DFT results

r2SCAN gives Al₃Rh₂La₂ (space group C2/m, #12) an elastic constant C44 of 69.7 GPa, an elastic constant C55 of 43.3 GPa, an elastic constant C66 of 18.5 GPa, an elastic constant C15 of 0.9 GPa, an elastic constant C25 of -2.1 GPa and an elastic constant C35 of 17.4 GPa.
r2SCAN predicts that GaCo₅ (space group C2/m, #12) has an electric field gradient Vzz at Ga of -0.17 ×10²¹ V/m², a Ga quadrupolar asymmetry parameter ηQ of 0.77, an absolute value of eQV_zz/h at the gallium nucleus of 0.717 MHz and a highest ν_NQR(Ga) of 0.393 MHz.
r2SCAN with HSE06 band edges gives N on O's site in Y2Mo3O12 (space group P-421m) (site 4e at 0.37 0.87 0.69) a number of unpaired electrons in the +1 charge state of 2, a number of unpaired electrons in the 0 charge state of 1 and a number of unpaired electrons in the -1 charge state of 0.00.
r2SCAN+rVV10 gives InPt₄ (space group Imma, #74) an average volume per atom of 16 Å^3/atom.